crystal, space group, system, functional, result
Hf₄C₂SiSn, P6̄m2, -, PET-OMAD-S (machine-learned potential), elastic constant C44 103.8 GPa; Poisson's ratio (Hill average) 0.249; longitudinal speed of sound in a polycrystal 4.798 km/s; transverse speed of sound in a polycrystal 2.772 km/s; elastic Debye temperature 362.9 K
CsK₂Br₃, I4/mmm, -, HSE06 hybrid DFT, elastic constant C44 4.27 GPa; Poisson's ratio (Hill average) 0.279; longitudinal speed of sound in a polycrystal 2.665 km/s; transverse speed of sound in a polycrystal 1.476 km/s; elastic Debye temperature 140.9 K
CSe₂ (carbon diselenide), P4₂/mnm, at 0.5 GPa, PET-OMAD-S+D3(BJ) (machine-learned potential), elastic constant C44 0.84 GPa; Poisson's ratio (Hill average) 0.425